[derived from AMSET without the carriers' screening of phonons (r2SCAN's bands fitted to HSE06's, with spin-orbit coupling), and from the phonons' Boltzmann equation (r2SCAN+rVV10)] Mg₄ZnSe₅ (space group I4̄), temperature: 300: peak n-type ZT at 600 K with the lattice thermal conductivity scaled from 300 K = 0.0294